Calculated properties

crystal & space group & case & functional & remark & result \\
\hline
Co$_{2}$FeSi (111) [Fm-3m] deposited on Ru (0001) [P6$_{3}$/mmc], lattice match 2 & - & - & r2SCAN+rVV10 & - & work of separation 4.71 J/m²; shortest distance across 2.33 Å; contact potential -0.806 eV \\
BaYAuTe2Se & Cmcm & - & r2SCAN with spin–orbit coupling & The undoped crystal's own electrons and holes change the coefficient by 10 μV/K or more up to 10¹⁸ per cm³ at 900 K, and the second set's often at heavier doping and lower temperature too. Those values hang on the gap, and on giving electrons and holes the same relaxation time. r2SCAN usually makes a gap too narrow. HSE06 gives these bands a gap of 1.18 eV & undoped Seebeck coefficient (a, 600 K) 115 μV/K; undoped Seebeck coefficient (a, 900 K) -17 μV/K; undoped Seebeck coefficient (b, 600 K) 271 μV/K; undoped Seebeck coefficient (b, 900 K) 208 μV/K; undoped Seebeck coefficient (c, 600 K) 97 μV/K; undoped Seebeck coefficient (c, 900 K) 105 μV/K \\
orthorhombic K$_{2}$PbSnO$_{4}$ & Pmn2$_{1}$, No. 31 & - & r²SCAN & - & formation energy -1.59 eV per atom \\
monoclinic ZnGa & C2/m, No. 12 & - & r²SCAN & - & width of hyperbolic range 0.00 eV; mean interband ε2 from 800 to 2500 nm 62 \\
rhombohedral CeK$_2$RbI$_6$ & R3, #146 & - & r2SCAN+U & - & nearest neighbours (Ce–I) 3.17 Å; nearest neighbours (K–I) 3.48 Å; nearest neighbours (Rb–I) 3.59 Å \\
SrLaAsSe & R3m & La vacancy & HSE & further charges may be stable & transition level above valence band (+3/+2) 0.30 eV; transition level below conduction band (+3/+2) 1.07 eV; transition level above valence band (+2/+1) 0.66 eV; transition level below conduction band (+2/+1) 0.71 eV; transition level above valence band (+1/-3) 0.95 eV; transition level below conduction band (+1/-3) 0.41 eV \\
tetragonal YNi$_{2}$RuB & P4/mmm, No. 123 & - & r²SCAN & - & states at the Fermi level per eV per atom of its element (Y 4d) 0.031; states at the Fermi level per eV per atom of its element (Ni 3d) 0.20; states at the Fermi level per eV per atom of its element (Ru 4d) 0.16; states at the Fermi level per eV per atom of its element (B 2p) 0.084 \\
hexagonal NdMgGa & P-62m, No. 189 & - & r²SCAN & - & formation energy -0.56 eV per atom \\
tetragonal Na$_{2}$LiSbS$_{4}$ & P-42m, No. 111 & - & PET-OMat-S (machine-learned potential) & - & lowest optical phonon at the zone centre (negative if imaginary) 50.17 cm⁻¹ \\
Lu2In2S & R-3m & - & GGA-PBEsol & - & bulk modulus 67 GPa \\
β-Ga2O3 & C2/m & Cl on O's site next to Ti on Ga's site & HSE & - & transition level above valence band (+2/+1) 2.89 eV; transition level below conduction band (+2/+1) 1.29 eV \\
monoclinic TiSeTe & C2/m, No. 12 & - & r2SCAN+rVV10 & without LO-TO splitting & highest zone-center phonon frequency 294 cm⁻¹ \\